Calculated properties

BaRh<sub>2</sub>GeAs (#107) | HSE06 | lowest ω<sub>opt</sub>(Γ) (< 0 if imaginary): 80.06 cm⁻¹
InAl4AsSb4 (R3m), +0.75% uniaxial strain along [11-20] | PBEsol | lowest ω<sub>opt</sub>(Γ) (< 0 if imaginary): 29.51 cm⁻¹
Sn2C3Si3 (Cmm2) | PBEsol | lowest ω<sub>opt</sub>(Γ) (< 0 if imaginary): -137.2 cm⁻¹
BaSr<sub>2</sub>La (#123) | PET-OMAD-S (machine-learned potential) (remark: doubtful: it relaxed to a cell whose proportions differ from the given one's by over 8%) | lowest ω<sub>opt</sub>(Γ) (< 0 if imaginary): 52.09 cm⁻¹
Ti<sub>3</sub>IrRhIn<sub>3</sub> (#174) | PBEsol | lowest ω<sub>opt</sub>(Γ) (< 0 if imaginary): 77.09 cm⁻¹
TaVTi<sub>4</sub>Ga<sub>2</sub> (#139), +1% isotropic strain within the (001) plane | r²SCAN | lowest ω<sub>opt</sub>(Γ) (< 0 if imaginary): 85.25 cm⁻¹
InGaAl2N4 (I-4), (001) biaxial strain, ε_∥ = +3%, ε_⊥ = 0 | CHGNet 0.3.0 (machine-learned potential) | lowest ω<sub>opt</sub>(Γ) (< 0 if imaginary): 150.5 cm⁻¹
Ti<sub>3</sub>AlC (#221), uniaxial strain ∥ [110]: +2.25%, transverse dimensions constant | HSE06 | lowest ω<sub>opt</sub>(Γ) (< 0 if imaginary): 205.3 cm⁻¹
MnP-type PtGe (Pnma) | HSE06 | lowest ω<sub>opt</sub>(Γ) (< 0 if imaginary): 45.97 cm⁻¹
CdI2-type SiS<sub>2</sub>, +3% biaxial (0001) strain at constant perpendicular cell length | BEEF-vdW | lowest ω<sub>opt</sub>(Γ) (< 0 if imaginary): 220.3 cm⁻¹
FeNi3 (I4/mmm), on the lattice of FePd3 | PBEsol | lowest ω<sub>opt</sub>(Γ) (< 0 if imaginary): 90.68 cm⁻¹
Ge<sub>5</sub>SSe<sub>3</sub>Te (#160), P = 6 GPa | MACE-MPA-0 (machine-learned potential) (remark: doubtful: this method may have relaxed the cell to another structure than the given one) | lowest ω<sub>opt</sub>(Γ) (< 0 if imaginary): 59.30 cm⁻¹
InGaZnO<sub>4</sub> (#160), P = 5 GPa | PBEsol | lowest ω<sub>opt</sub>(Γ) (< 0 if imaginary): 85.35 cm⁻¹ | isotropic average of the lattice thermal conductivity tensor at 300 K: 23.39 W/(m·K) | lattice thermal conductivity κ<sub>⊥</sub> (normal to c) at 300 K: 26.71 W/(m·K) | c-axis κ<sub>lat</sub> at 300 K: 16.75 W/(m·K) | average lattice thermal conductivity of the isotopically pure crystal at 300 K: 23.96 W/(m·K)
HfTaMo2 (P4/mmm) | PET-OMAD-S (machine-learned potential) | lowest ω<sub>opt</sub>(Γ) (< 0 if imaginary): 86.84 cm⁻¹
Pd<sub>2</sub>In<sub>3</sub> (#164), uniaxially strained by -1% along [11-20] | r²SCAN | lowest ω<sub>opt</sub>(Γ) (< 0 if imaginary): 90.82 cm⁻¹
Ba<sub>2</sub>Li<sub>2</sub>HfS<sub>5</sub> (#12) | PBEsol | lowest ω<sub>opt</sub>(Γ) (< 0 if imaginary): 42.55 cm⁻¹
La<sub>3</sub>SnO (#221), -0.8% isotropic strain within the (001) plane | PBEsol | lowest ω<sub>opt</sub>(Γ) (< 0 if imaginary): 97.10 cm⁻¹
V<sub>2</sub>AlC MAX phase, uniaxially strained by -1% along [11-20] | HSE06 | lowest ω<sub>opt</sub>(Γ) (< 0 if imaginary): 114.9 cm⁻¹
Sn<sub>2</sub>Te<sub>3</sub> (#166) | rVV10 | lowest ω<sub>opt</sub>(Γ) (< 0 if imaginary): 43.20 cm⁻¹
MgZrCoIn (F-43m) | LDA | lowest ω<sub>opt</sub>(Γ) (< 0 if imaginary): 157.0 cm⁻¹
Ga<sub>4</sub>SiGe<sub>3</sub>O<sub>14</sub> (#166) | r²SCAN | lowest ω<sub>opt</sub>(Γ) (< 0 if imaginary): -151.3 cm⁻¹ | average ε<sub>∞</sub>: 4.291 | directionally averaged long-wavelength refractive index: 2.071
AgGa<sub>2</sub>SbTe<sub>2</sub> (#119) | r²SCAN | lowest ω<sub>opt</sub>(Γ) (< 0 if imaginary): 33.00 cm⁻¹
HfRuCoSi (#216) | PBEsol | lowest ω<sub>opt</sub>(Γ) (< 0 if imaginary): 197.8 cm⁻¹
TiPdIrAu (I-4m2), on the lattice of TiPdNiAu | r²SCAN | lowest ω<sub>opt</sub>(Γ) (< 0 if imaginary): 126.3 cm⁻¹ | 300 K lattice-scattering resistivity in the basal plane: 17.32 μΩ cm | phonon-induced electrical resistivity in the c direction at 300 K: 10.28 μΩ cm | electron-phonon coupling constant λ: 0.271 | electronic mean free path at T = 300 K: 10.08 nm
Rh<sub>2</sub>InSn<sub>3</sub> (#42) | HSE06 | lowest ω<sub>opt</sub>(Γ) (< 0 if imaginary): 94.50 cm⁻¹
Hf<sub>2</sub>CrAuC (#123), P = 4 GPa | r²SCAN | lowest ω<sub>opt</sub>(Γ) (< 0 if imaginary): 88.18 cm⁻¹
In<sub>2</sub>Ga<sub>2</sub>AsP<sub>3</sub> (#156) | r²SCAN | lowest ω<sub>opt</sub>(Γ) (< 0 if imaginary): 44.06 cm⁻¹
HfSe<sub>3</sub> (#11), -1.5% biaxial (001) strain at constant perpendicular cell length | rVV10 | lowest ω<sub>opt</sub>(Γ) (< 0 if imaginary): 41.77 cm⁻¹
In<sub>4</sub>NAs<sub>3</sub> (#38), -2.25% isotropic strain within the (001) plane | r²SCAN | lowest ω<sub>opt</sub>(Γ) (< 0 if imaginary): 36.52 cm⁻¹
CaSnSi2O7 (C2) | r2SCAN+D3(BJ) | lowest ω<sub>opt</sub>(Γ) (< 0 if imaginary): 87.97 cm⁻¹ | average ε<sub>∞</sub>: 3.040 | directionally averaged long-wavelength refractive index: 1.744
RbYS<sub>2</sub> (#194) | r²SCAN | lowest ω<sub>opt</sub>(Γ) (< 0 if imaginary): 47.26 cm⁻¹
rhombohedral BiFeO<sub>3</sub> (#161), -2% isotropic strain within the (10-10) plane | r²SCAN | lowest ω<sub>opt</sub>(Γ) (< 0 if imaginary): 77.83 cm⁻¹